Calculated properties

Crystal; Case; Method; Band gap by G0W0 from r2SCAN+U with spin-orbit coupling [eV]; Splitting of the conduction edge between the spins by G0W0 from r2SCAN+U with spin-orbit coupling [eV]
ferropseudobrookite (iron dititanate); start: r²SCAN+U; G₀W₀@r2SCAN+U with spin-orbit coupling; 1.20; 0.00